{"formula": "rhombohedral AgInO2", "sg": "R3m", "xc": "MACE-MPA-0 (machine-learned potential)", "volume of the conventional unit cell (hexagonal axes) [Å³]": 177.0, "number of formula units Z": 3, "volume per atom [Å³]": 14.75}
{"formula": "2H-TaSe2", "sg": "P63/mmc", "xc": "r²SCAN+D3(BJ)", "volume of the conventional unit cell (Z = 2) [Å³]": 133.5}
{"formula": "cubic CaO", "sg": "Fm-3m", "xc": "r2SCAN meta-GGA", "volume of the conventional unit cell [Å³]": 2991, "number of formula units Z": 104, "volume per atom [Å³]": 14.38}
{"formula": "monoclinic NiAl7", "sg": "C2/m", "xc": "MACE-MPA-0 (machine-learned potential)", "volume of the conventional unit cell [Å³]": 244.7, "number of formula units Z": 2}